When Ag₅Zn₂F₁₂ (C2/m) is calculated with r2SCAN shifted to the HSE06 gap, the n (E ∥ b, λ = 589 nm) is 1.98, the index of refraction at 589 nm for light polarized 36° from the c-axis is 1.49 and the refractive index at 589 nm in a direction 50° from the a axis is 1.74.
We ran r2SCAN+rVV10 on Ba2MgAs2 (Ibam) and found that its m_e* is 0.39 m0.
We ran HISS on MgCa₃O₄ (P4̄3m) (remark: without LO-TO splitting) and found that its highest Γ-point phonon frequency is 492 cm-1.
We ran r2SCAN+rVV10 on Ba₃B₂S₆ (C2/c) (at 600 K) and found that its lattice contribution to the thermal conductivity is 0.93 W/m·K, its isotopically pure lattice thermal conductivity is 0.93 W/m·K, its κ_lat (grain size 100 nm) is 0.77 W/m·K, its thermal diffusivity α (lattice only) is 0.62 mm²/s, its constant-volume heat capacity is 1.49 MJ/(m³ K) and its anharmonic phonon linewidth as a percentage of phonon frequency (weighted by heat capacity) is 5.0.